Simulation summary

According to r2SCAN, RuRh2Pt6 in C2/m has a maximum local spin magnetic moment μ_spin within a sphere of 1.14 μ_B.
At the r2SCAN+rVV10 level, kesterite Ag₂ZnSnTe₄ shows a theoretical density of 5.98 g/cm³, a decomposition energy (negative if stable) of 18 meV per atom and an atomization energy per atom of 2.92 eV/atom.
At the r2SCAN level, TaW3Mo8 in Immm shows a Re ε_r at 633 nm wavelength of -0.47 and an imaginary permittivity ε″ at 633 nm of 27.
According to r2SCAN, NbNiZn intermetallic in P6̄2m has an imaginary dielectric function ε_2 (interband only) at 3 eV of 20 and an imaginary dielectric function ε_2 (interband only) at 5 eV of 6.8.
According to r2SCAN, a (101)-oriented surface of niobium silicide Nb₃Si in I4̄ (outermost layer Nb, subsurface Nb and Nb and, on the other side, outermost layer Si, subsurface Nb and 2 Nb) has a γ_avg of 2.47 J m-2 and an average tensile surface stress (τ_11 + τ_22)/2 of 2.5 N/m.
At the LDA level, Ca3PtO4 in I4/mmm shows a formation energy from the elements of -2.57 eV/atom.
At the r2SCAN with HSE06 band edges level, V_Cu in stannite-type copper cadmium tin sulfide (under the most favorable growth conditions for the defect) shows a formation energy in the 0 charge state with the Fermi level at the valence band maximum of 1.05 eV and a formation energy in the -1 charge state with the Fermi level at the valence band maximum of 1.11 eV.
According to r2SCAN, the (02-21) surface of Na9Li3BiNb3O16 in R3m has a surface energy of 0.51 J m-2.
According to r2SCAN + spin-orbit coupling, the strontium cadmium oxide SrCd₄O₅ in I4/m has a spin splitting of the valence band of 0.00 meV, a VB spin-splitting coefficient α of 0.00 eV Å, a conduction band spin-splitting energy of 0.00 meV and a spin-splitting coefficient α_CB of 0.00 eV Å.
At the r2SCAN level, the lanthanum platinum silicide La₃Pt₇Si₄ in C2/m shows a V/N of 18.5 A^3/atom.
At the MS1 level, a two-dimensional crystal of ordered GeSb₂S₀.₅Te₃.₅ in Pm (2-layer) (remark: doubtful) shows a WF of 5.53 eV.
According to r2SCAN, MgRh3In2 in P4/mmm has an unscreened plasma energy of the conduction electrons of 4.58 eV, a lowest principal unscreened plasma frequency of 4.20 eV, a lowest plasmon excitation energy of 13.39 eV, a localized surface plasmon resonance quality factor −ε_1/ε_2 at 633 nm of 0.08, an α_s (opaque sample) of 44 % and a visible light transmittance of a 10 nm film of 27 %.
According to r2SCAN, the nickel germanide Ni₇Ge₄ in Imm2 has a reflectance at 450 nm of 39 %, a reflectance at 550 nm of 48 %, a reflectance at 633 nm of 54 % and a reflectance at 650 nm of 55 %.
At the r2SCAN level, Ta₄VMo₅ intermetallic in P4/mmm shows an incompressibility of 239 GPa.
At the r2SCAN level, Pd₉Ga₂Bi intermetallic in P4/mmm shows a ⟨q_Bader⟩(Pd) of -0.23 e, a ⟨q_Bader⟩(Ga) of 0.68 e and a ⟨q_Bader⟩(Bi) of 0.72 e.
At the r2SCAN+rVV10 level, RbMgZnBr5 in C2/c shows a d_NN(Zn–Br) of 2.40 Å, a d_NN(Mg–Br) of 2.55 Å and a d_NN(Rb–Br) of 3.32 Å.
At the HISS+SOC level, Sr2Mg2HfScPd4 in C222 shows a computed E_gap of 0.00 eV.
According to r2SCAN, the Ag₂CdGeS₄(210) surface in Pna2₁ (outermost layer Ag, subsurface AgS) has a filled surface-state level above E_v of 0.32 eV and a tensile surface stress τ averaged over in-plane directions of -0.2 N/m.
At the r2SCAN+rVV10 level, the ordered Sr₀.₅Ca₁.₅Ge(110) surface in Pmc2₁ (8.5-Å-thick slab) shows a surface ionization potential of 2.55 eV.
At the HSE06 level, ordered PtSe₀.₇₅S₀.₂₅ in Pm3̄m (remark: doubtful: it includes the strain energy of another functional's geometry) shows a formation energy from the elements of -0.02 eV/atom.
At the r2SCAN+rVV10 with HSE06 band edges level, V_Ta in rubidium copper tantalum selenide Rb₂CuTaSe₄ in Fddd (under the most favorable growth conditions for the defect) (remark: further charges may be stable) shows a formation energy ΔE_f with the Fermi level at the center of the bandgap of 1.62 eV.
At the r2SCAN level, the erbium nickel germanide ErNiGe₂ in Immm shows a mean Bader atomic volume of erbium of 15.5 Å^3, a mean Bader atomic volume of nickel of 14.3 Å^3 and a mean Bader atomic volume of germanium of 19.3 Å^3.
According to r2SCAN+rVV10 with HSE06 band edges, Se vacancy in 3R-WSe2 in R3m (site 3a at 0 0 0.25, in the growth that favours it most) has a formation energy in the 0 charge state with the Fermi level at the valence band maximum of 2.13 eV, a formation energy in the -1 charge state with the Fermi level at the valence band maximum of 3.23 eV and a formation energy in the -2 charge state with the Fermi level at the valence band maximum of 4.79 eV.
At the HSE06 level, neutral Nb_Si (site 1 of 3) in NbTi₂Si₃C₆ in P3m1 (48-atom host supercell) shows a N(E) within ~0.4 eV of E_F of 0.234 states/eV per atom.
At the r2SCAN level, a (100)-oriented surface of Sc₃MgRu₂ intermetallic in P4/mmm (outermost layer a half layer of Sc, subsurface MgRu₂) shows a surface energy of 1.66 J m-2.
According to r2SCAN, the francium americium oxide Fr₅AmO₆ in C2/m has a net magnetic moment μ of 0.17 μB per atom.
At the HSE06 level, the barium palladium sulfide BaPdS₂ in Cmcm ((001) in-plane biaxial strain of -1%) shows a computed lowest direct band-gap energy E_dir of 1.583 eV, an E_strained − E_unstrained of 1.260 meV per atom and an average of the two in-plane principal stresses (tension taken as positive) of -1.142 GPa.
According to r2SCAN, Ti₉ZnAl₂ intermetallic in P4/mmm has an incompressibility of 109 GPa.
At the HSE06 level, Rh substituting for Co in Cr2Co in I4/mmm (1 in 9) shows a N(E) within ~0.4 eV of E_F of 0.483 states/eV per atom.
At the r2SCAN with HSE06 band edges level, V_Ti in tetragonal barium titanate (remark: By its imaginary polar vibration the perfect crystal would distort at 0 K, and these numbers are for the undistorted form) shows a ZPL energy for electron capture by the +1 charge state of 2.29 eV, a reorganization energy for electron capture by the q = +1 defect of 1.15 eV, an average phonon energy ⟨ħω⟩ for electron trapping at a defect of charge +1 of 95 meV, a classical activation energy for non-radiative electron capture by a centre of charge +1 of 0.29 eV and an emission peak energy for radiative electron capture in charge state +1 of 1.15 eV.
At the r2SCAN level, Fe₂MnAl intermetallic in I4/mmm shows a magnetization μ_0M (r2SCAN) of 0.00 T.
At the r2SCAN+rVV10 level, In₃ClF₂ in P2₁/m shows a net magnetic moment μ of 0.00 μB per atom.